[r²SCAN+rVV10] Rb2LiPdBr6 (space group R-3m): mean atoms-in-molecules (AIM) charge on Rb = 0.87 e, mean atoms-in-molecules (AIM) charge on Li = 0.90 e, mean atoms-in-molecules (AIM) charge on Pd = 0.67 e, mean atoms-in-molecules (AIM) charge on Br = -0.55 e
[r²SCAN+rVV10] C8H16Cl2N4O2 (space group P21): mean atoms-in-molecules (AIM) charge on C = 0.42 e, mean atoms-in-molecules (AIM) charge on H = 0.20 e, mean atoms-in-molecules (AIM) charge on O = -1.13 e, mean atoms-in-molecules (AIM) charge on N = -0.68 e, mean atoms-in-molecules (AIM) charge on Cl = -0.76 e
[r²SCAN+U] Fe2V3O8 (space group Cmc2_1, #36): mean atoms-in-molecules (AIM) charge on Fe = 1.89 e, mean atoms-in-molecules (AIM) charge on V = 2.03 e, mean atoms-in-molecules (AIM) charge on O = -1.23 e
[r2SCAN] MgAl2O4 (space group Pnma): mean atoms-in-molecules (AIM) charge on Mg = 1.74 e, mean atoms-in-molecules (AIM) charge on Al = 2.58 e, mean atoms-in-molecules (AIM) charge on O = -1.72 e
[r²SCAN+rVV10] C10H16BrCuN4Se2 (space group C2/c, #15): mean atoms-in-molecules (AIM) charge on N = -1.32 e, mean atoms-in-molecules (AIM) charge on H = 0.09 e, mean atoms-in-molecules (AIM) charge on Cu = 0.37 e, mean atoms-in-molecules (AIM) charge on C = 0.45 e, mean atoms-in-molecules (AIM) charge on Se = -0.16 e, mean atoms-in-molecules (AIM) charge on Br = -0.67 e
[r2SCAN] NASICON-type RbTi2(PO4)3: mean atoms-in-molecules (AIM) charge on Rb = 0.90 e, mean atoms-in-molecules (AIM) charge on Ti = 2.48 e, mean atoms-in-molecules (AIM) charge on P = 3.91 e, mean atoms-in-molecules (AIM) charge on O = -1.47 e
[r²SCAN+U] MnInWO6 (space group P42nm): mean atoms-in-molecules (AIM) charge on Mn = 1.90 e, mean atoms-in-molecules (AIM) charge on In = 2.05 e, mean atoms-in-molecules (AIM) charge on W = 3.23 e, mean atoms-in-molecules (AIM) charge on O = -1.20 e
[r2SCAN] Zn2P2O7 (space group C2): mean atoms-in-molecules (AIM) charge on Zn = 1.42 e, mean atoms-in-molecules (AIM) charge on P = 3.88 e, mean atoms-in-molecules (AIM) charge on O = -1.51 e
[r²SCAN+U] Rb3CoO4 (space group Imm2, #44): mean atoms-in-molecules (AIM) charge on Rb = 0.86 e, mean atoms-in-molecules (AIM) charge on Co = 1.62 e, mean atoms-in-molecules (AIM) charge on O = -1.05 e
[r²SCAN+U+rVV10] RbTlCuCl5 (space group C2/c, #15): mean atoms-in-molecules (AIM) charge on Rb = 0.88 e, mean atoms-in-molecules (AIM) charge on Tl = 1.34 e, mean atoms-in-molecules (AIM) charge on Cu = 0.71 e, mean atoms-in-molecules (AIM) charge on Cl = -0.58 e
[r2SCAN] Hf3Ti2Sb3 (space group P6_3/mcm, #193): mean atoms-in-molecules (AIM) charge on Hf = 1.05 e, mean atoms-in-molecules (AIM) charge on Ti = 0.98 e, mean atoms-in-molecules (AIM) charge on Sb = -1.70 e
[r2SCAN] C14 Nb2Co3Si: mean atoms-in-molecules (AIM) charge on Nb = 1.08 e, mean atoms-in-molecules (AIM) charge on Co = -0.63 e, mean atoms-in-molecules (AIM) charge on Si = -0.25 e